Calculated properties

With r²SCAN, we obtain for the XPS Sr 3d signal of IrO6Sr4 (space group R-3c, No. 167) (reference: strontium, in space group 225) an initial-state shift of -3.15 eV.